| Crystal | Space group | Case | Method | Result | experimental value |
|---|---|---|---|---|---|
| CuFe2Hf3Sn3 | P-62m, hexagonal | double counting: fixed, bands: pbesol, kelvin: 600 | PBEsol+DMFT at 600 K with a fixed double counting, paramagnetic | charge gap of the paramagnetic DMFT solution 0.0 eV; m*/m_DFT from DMFT 1.68; γ_DMFT per f.u. 23.3 mJ/(mol K²); largest PM-state long-lived site magnetic moment along one axis calculated with DMFT 0.64 μB; maximum DMFT instantaneous local moment √⟨m_z²⟩ 1.86 μB | - |
| NiCo2S4 | C2/m | - | PBEsol+DMFT at 600 K with a fixed double counting, paramagnetic | charge gap of the paramagnetic DMFT solution 0.0 eV; m*/m_DFT from DMFT 1.63; γ_DMFT per f.u. 16.6 mJ/(mol K²); maximum DMFT instantaneous local moment √⟨m_z²⟩ 1.34 μB; largest PM-state long-lived site magnetic moment along one axis calculated with DMFT 0.37 μB | NiCo2S4 (spinel, Fd-3m): band gap = 0 eV (metallic, no gap) |
| CaO2V | R-3m, rhombohedral | u: 9.0, double counting: following, bands: r2scan, kelvin: 600 | r2SCAN+DMFT at 600 K with U = 9 eV, paramagnetic | charge gap of the paramagnetic DMFT solution 4.5 eV; largest PM-state long-lived site magnetic moment along one axis calculated with DMFT 2.93 μB; maximum DMFT instantaneous local moment √⟨m_z²⟩ 2.99 μB | - |
| Fe2Si3Y3 | Cmcm, orthorhombic | - | PBEsol+DMFT at 600 K with a fixed double counting, paramagnetic | charge gap of the paramagnetic DMFT solution 0.0 eV; m*/m_DFT from DMFT 1.52; γ_DMFT per f.u. 16.3 mJ/(mol K²); maximum DMFT instantaneous local moment √⟨m_z²⟩ 1.95 μB; largest PM-state long-lived site magnetic moment along one axis calculated with DMFT 0.69 μB | - |
| C2CrY | P6_3/mmc, hexagonal | double counting: fixed, bands: pbesol, kelvin: 600 | PBEsol+DMFT at 600 K with a fixed double counting, paramagnetic | charge gap of the paramagnetic DMFT solution 0.0 eV; m*/m_DFT from DMFT 1.59; γ_DMFT per f.u. 7.0 mJ/(mol K²); largest PM-state long-lived site magnetic moment along one axis calculated with DMFT 0.63 μB; maximum DMFT instantaneous local moment √⟨m_z²⟩ 2.09 μB | - |
| γ2-Al8Mn5 | R3m, rhombohedral | - | PBEsol+DMFT at 600 K with a fixed double counting, paramagnetic | charge gap of the paramagnetic DMFT solution 0.0 eV; DMFT instantaneous local magnetic moment 2.87 μB; long-lived local magnetic moment (DMFT) 2.31 μB | - |
| Ge2Mn2Y | I4/mmm, tetragonal | - | PBEsol+DMFT at 600 K with a fixed double counting, paramagnetic | charge gap of the paramagnetic DMFT solution 0.0 eV; maximum DMFT instantaneous local moment √⟨m_z²⟩ 3.31 μB; long-lived local magnetic moment (DMFT) 3.02 μB | - |
| kagome-staircase Mn3O8V2 | - | double counting: fixed, bands: pbesol, kelvin: 600 | PBEsol+DMFT at 600 K with a fixed double counting, paramagnetic | charge gap of the paramagnetic DMFT solution 2.36 eV; largest PM-state long-lived site magnetic moment along one axis calculated with DMFT 4.75 μB; maximum DMFT instantaneous local moment √⟨m_z²⟩ 4.78 μB | - |
| Al3Fe5 | P4/mbm, tetragonal | - | r2SCAN+DMFT at 600 K with a fixed double counting, paramagnetic | charge gap of the paramagnetic DMFT solution 0.0 eV; maximum DMFT instantaneous local moment √⟨m_z²⟩ 2.31 μB; long-lived local magnetic moment (DMFT) 1.78 μB | - |
| CoCuGaPd5S2 | C222, orthorhombic | double counting: fixed, bands: pbesol, kelvin: 600 | PBEsol+DMFT at 600 K with a fixed double counting, paramagnetic | charge gap of the paramagnetic DMFT solution 0.0 eV; m*/m_DFT from DMFT 1.62; γ_DMFT per f.u. 22.9 mJ/(mol K²); largest PM-state long-lived site magnetic moment along one axis calculated with DMFT 0.76 μB; maximum DMFT instantaneous local moment √⟨m_z²⟩ 1.58 μB | - |
| Hf4VC3P2 | P-3m1 | double counting: fixed, bands: r2scan, kelvin: 600 | r2SCAN+DMFT at 600 K with a fixed double counting, paramagnetic | charge gap of the paramagnetic DMFT solution 0.0 eV; m*/m_DFT from DMFT 1.32; γ_DMFT per f.u. 11.3 mJ/(mol K²); largest PM-state long-lived site magnetic moment along one axis calculated with DMFT 0.50 μB; maximum DMFT instantaneous local moment √⟨m_z²⟩ 1.92 μB | - |
| As10Ba3Co2Fe8K2 | C2/m, monoclinic | u: 6.9, double counting: fixed, bands: r2scan, kelvin: 600 | r2SCAN+DMFT at 600 K with U = 6.9 eV and a fixed double counting, paramagnetic | charge gap of the paramagnetic DMFT solution 0.0 eV; largest PM-state long-lived site magnetic moment along one axis calculated with DMFT 1.00 μB; maximum DMFT instantaneous local moment √⟨m_z²⟩ 2.12 μB | - |
| Ti7CrC8 | Fm-3m | double counting: fixed, bands: r2scan, kelvin: 600 | r2SCAN+DMFT at 600 K with a fixed double counting, paramagnetic | charge gap of the paramagnetic DMFT solution 0.0 eV; largest PM-state long-lived site magnetic moment along one axis calculated with DMFT 1.00 μB; maximum DMFT instantaneous local moment √⟨m_z²⟩ 2.08 μB | - |
| AgNi2Y6 | Immm, orthorhombic | - | r2SCAN+DMFT at 600 K with a fixed double counting, paramagnetic | charge gap of the paramagnetic DMFT solution 0.0 eV; m*/m_DFT from DMFT 1.02; γ_DMFT per f.u. 23.2 mJ/(mol K²); maximum DMFT instantaneous local moment √⟨m_z²⟩ 0.98 μB; largest PM-state long-lived site magnetic moment along one axis calculated with DMFT 0.04 μB | - |
| Fe3RuY2 | R-3m, rhombohedral | u: 5.0, double counting: fixed, bands: r2scan, kelvin: 600 | r2SCAN+DMFT at 600 K with U = 5 eV and a fixed double counting, paramagnetic | charge gap of the paramagnetic DMFT solution 0.0 eV; largest PM-state long-lived site magnetic moment along one axis calculated with DMFT 1.30 μB; maximum DMFT instantaneous local moment √⟨m_z²⟩ 2.18 μB | - |
| NaFe2GeN | Cmcm | - | r2SCAN+DMFT at 600 K with a fixed double counting, paramagnetic | charge gap of the paramagnetic DMFT solution 0.0 eV; maximum DMFT instantaneous local moment √⟨m_z²⟩ 1.97 μB; largest PM-state long-lived site magnetic moment along one axis calculated with DMFT 0.83 μB | - |